compound; space group; case; method; remark; result; expt.
orthorhombic Nb-Mo-Rh compound Nb3Mo2Rh; Cmmm, #65; -; MACE-MPA-0 (machine-learned potential); -; V/N 17 Å³/atom; -
CsCuF3; P4/mbm; -; PBEsol; -; "density of states N(E) averaged over approximately EF ± 0.4 eV 0.226 states/eV per atom; spin polarization around the Fermi energy 5.17 %; maximum local spin moment 0.143 Bohr magnetons"; -
tetragonal ordered SrTe0.2Se0.8; I4/m, #87; (001) slab, top layer Sr5TeSe4, then Sr5TeSe4; r2SCAN+rVV10; -; γ_surf 0.5 J/m2; -
orthorhombic francium copper tantalum sulfide Fr2CuTaS4; Fddd, #70; -; r2SCAN+rVV10; -; "energy above the ground-state hull 0.0 meV/atom; mass per unit volume 5.48 g cm⁻³; formation energy per atom including spin-orbit coupling -1.279 eV per atom"; -
trigonal calcium cadmium iodide Ca2CdI6; P-31m, #162; two-dimensional structure, 2-layer-thick film; HSE06+D3; -; theoretical direct gap Eg,dir 3.887 eV; -
orthorhombic Ca-Zn-Al compound Ca3ZnAl4; Pmmn, #59; -; r2SCAN; -; "Drude plasma frequency 2.59 eV; r.m.s. Fermi speed 5.23 ×10⁵ m/s; ρ0λ product 42.0 ×10⁻¹⁶ Ω m²; lowest plasma frequency ωp 1.73 eV; highest plasma frequency ωp in any direction 3.26 eV; ρ × λ (best axis) 33.1 ×10⁻¹⁶ Ω m²"; -
cubic calcium gallium oxide Ca3GaO; Pm-3m, #221; -; r2SCAN; -; DOS at EF 0.31 per eV per atom; -
amorphous Zr0.5Ta0.1Si0.05N0.35; -; -; r2SCAN; a learned potential made the glass; dens. 7.46 g cm⁻³; -
KNpSnCl6; P-31c; -; HSE06; -; theoretical band gap 3.8 eV; -
orthorhombic ordered CdSe0.4Te0.6; Immm, #71; -; PBEsol; -; V/N 25 Å³/atom; -
Sr2HfFeO6; Fm-3m; -; PBEsol; -; "mass per unit volume 7.045 g cm⁻³; mean nearest-neighbour distance 2.065 angstrom; lattice parameter a 7.812 angstrom; ⟨dNN⟩ (Sr site, 12-fold coordination) 2.763 angstrom"; -
rutile MnO2; -; (001) in-plane biaxial strain of -0.75%; HSE06; -; "lattice parameter a 4.336 angstrom; c 2.869 angstrom; mass per unit volume 5.351 g cm⁻³; mean nearest-neighbour distance 1.865 angstrom; minimum first-shell distance around Mn 1.865 angstrom; d_max from Mn to its first coordination shell 1.875 angstrom"; unstrained MnO2 (pyrolusite, P42/mnm): a = 4.388, c = 2.865 Å (298 K, X-ray diffraction), density = 5.08 g/cm³
monolayer SnS on NiTe2; -; -; r2SCAN+rVV10 with HSE06 band edges; this method failed a lab check: a barrier's change between two contacts, against spectra; "electron injection barrier 1.229 eV; hole injection barrier 0.909 eV"; -
Mn2Pd2PtCu2; C2/m; -; r2SCAN; -; "avg. Bader vol. (Mn) 10.7 Å³; avg. Bader vol. (Pd) 16.4 Å³; avg. Bader vol. (Pt) 19.4 Å³; avg. Bader vol. (Cu) 12.0 Å³"; -
triclinic CoOs(NH3)6(SCN)6; P-1, #2; -; r2SCAN+rVV10; -; "avg. Bader vol. (Co) 7.8 Å³; avg. Bader vol. (Os) 15.6 Å³; avg. Bader vol. (C) 11.1 Å³; avg. Bader vol. (N) 17.1 Å³; avg. Bader vol. (H) 3.3 Å³; avg. Bader vol. (S) 24.3 Å³"; -
tetragonal Mg-Zr compound Mg4Zr; I4/mmm, #139; -; r2SCAN; -; "perceptual lightness L* 89; CIELAB a* (+ red, − green) -5; CIELAB b* -1; chroma C* 5"; -
monoclinic chromium nickel carbide CrNiC; C2/m, #12; -; r2SCAN; -; V/N 9 Å³/atom; -
Na2MgGeTe4; I-4; -; r2SCAN; -; "mass per unit volume 3.86 g cm⁻³; energy relative to competing phases 47 meV/atom; cohesion energy 2.82 eV per atom"; -
rhombohedral Sr-Ca-Cu compound SrCa2Cu9; R-3m, #166; -; r2SCAN; -; "smallest copper–copper separation d_min 2.50 angstrom; nearest-neighbour Sr–Cu distance 3.02 angstrom; nearest-neighbour Ca–Cu distance 3.03 angstrom"; -
MgAuPd2; P4/mmm; -; HSE06; -; ΔHf -0.7 eV per atom; -
rhombohedral cadmium tin oxide CdSnO3; R-3c, #167; (0001) in-plane biaxial strain of +2%; r2SCAN; -; "photon energy at which the absorption coefficient reaches 10 μm⁻¹ 3.131 eV; reflectance (589 nm) 15.80 %; index of refraction n for 589 nm light 2.309; index of refraction n for 193 nm light 2.258; 193 nm extinction coefficient 0.832"; -
monoclinic bismuth zinc oxide Bi2ZnO4; C2/m, #12; n-type conduction; HSE06 + SOC; -; "S (600 K, doping 1e+18 cm⁻³) -558 μV K⁻¹; S (600 K, doping 1e+19 cm⁻³) -361 μV K⁻¹; S (600 K, doping 1e+20 cm⁻³) -177 μV K⁻¹; S (600 K, doping 1e+21 cm⁻³) -54 μV K⁻¹"; -
orthorhombic Li3AlSiO5; Pna2_1, #33; -; r2SCAN; -; "avg. Bader vol. (Li) 3.0 Å³; avg. Bader vol. (Al) 3.5 Å³; avg. Bader vol. (Si) 2.8 Å³; avg. Bader vol. (O) 16.6 Å³"; -
ScCu2Zn10; Fmmm; -; r2SCAN; -; ΔHf -0.2 eV per atom; -